Q: What does DFT-LDA give for monoclinic Al$_{2}$Li$_{2}$SeTe$_{3}$ (C2)?
A: The volume of the conventional unit cell is 432.6 Å³ and the number of formula units Z is 2.

Task: estimate the DFT (PBEsol) result for orthorhombic B$_{4}$Mg (Pnma).
Answer: unit cell volume (20 atoms) 176.6 Å³

Task: estimate the r2SCAN+rVV10 result for orthorhombic BaClO$_{2}$Sb (Cmcm).
Answer: volume of the unit cell (Z = 4) 411.2 Å³

Task: estimate the WC result for HfZr2NbO8 (Cm).
Answer: conventional cell volume 333.3 Å³ and number of formula units Z 2

Q: What does r2SCAN+D3(BJ)-ATM give for orthorhombic Hf$_{2}$NTi (Immm)?
A: The unit cell volume is 128.8 Å³ and the number of formula units Z is 2.

Q: What does r2SCAN meta-GGA give for BaLaPd2 (Pbcm)?
A: The volume of the conventional unit cell (Z = 4) is 451.4 Å³ and the volume per atom is 28.21 Å³.

Q: What does r2SCAN meta-GGA give for HfIrGe (P-62m)?
A: The unit cell volume is 147.3 Å³ and the number of atoms in the cell is 9.

Task: estimate the r2SCAN meta-GGA result for Y3Pa3Ge2Si9 (Pmma).
Answer: cell volume V 664.7 Å³ and number of formula units Z 2

Task: estimate the r2SCAN+rVV10 result for As2Te5 (Fdd2).
Answer: unit cell volume (56 atoms) 2034 Å³

Q: What does SevenNet-l3i5 (machine-learned potential) give for SnHgCu$_{2}$Te$_{4}$ (No. 5)?
A: The conventional cell volume (16 atoms) is 498.6 Å³.

Task: estimate the r2SCAN meta-GGA result for tetragonal HfLiNO (I4$_{1}$md).
Answer: unit-cell volume 175.5 Å³, number of atoms in the cell 16 and volume per atom 10.97 Å³

Task: estimate the PET-OMat-S+D3(BJ) (machine-learned potential) result for LiCaSb (P4/nmm).
Answer: unit-cell volume (Z = 2) 142.2 Å³

Q: What does DFT (PBEsol) give for tetragonal Ag$_{2}$AlTi (P4/mmm)?
A: The volume of the unit cell is 64.85 Å³, the number of formula units Z is 1 and the volume per atom is 16.21 Å³.

Task: estimate the r2SCAN meta-GGA result for Ti2CuGa5 (P4/mmm).
Answer: cell volume 117.4 Å³ and number of formula units Z 1

Task: estimate the r2SCANh result for monoclinic CrO$_{6}$Sr$_{2}$W (C2/m).
Answer: unit cell volume (20 atoms) 238.8 Å³

Q: What does DFT (PBEsol) give for monoclinic Ca$_{2}$O$_{8}$SnTi$_{2}$ (C2/m)?
A: The unit cell volume is 332.2 Å³ and the number of atoms in the cell is 26.

Task: estimate the r2SCAN meta-GGA result for monoclinic F$_{7}$K$_{3}$Th (Cm).
Answer: conventional cell volume 433.2 Å³, number of atoms in the cell 22 and volume per atom 19.69 Å³

Q: What does r2SCAN meta-GGA give for BeZnSi2P4 (I-4)?
A: The unit cell volume (Z = 2) is 284.6 Å³.

Q: What does HSE06 hybrid DFT give for Mn2V3GaS8 (R-3m) (remark: not the ground state)?
A: The volume of the unit cell (hexagonal axes, 42 atoms) is 807.6 Å³.

Task: estimate the DFT-LDA result for defect chalcopyrite Al$_{2}$Se$_{4}$Zn.
Answer: cell volume V 323.2 Å³ and number of atoms in the cell 14

Q: What does r2SCAN+rVV10 give for cubic BiRu$_{4}$Zr$_{3}$ (Im$\bar{3}$m)?
A: The conventional cell volume is 275.8 Å³ and the number of atoms in the cell is 16.

Q: What does PET-OMat-S (machine-learned potential) give for AgCuBrI (P3m1)?
A: The cell volume is 117.3 Å³ and the number of formula units Z is 1.

Q: What does r2SCAN meta-GGA give for AlB2-type ScZn$_{2}$?
A: The cell volume is 51.30 Å³ and the number of atoms in the cell is 3.

Q: What does DFT-LDA give for SrCuBi (P4/nmm)?
A: The unit cell volume (Z = 2) is 152.2 Å³ and the volume per atom is 25.36 Å³.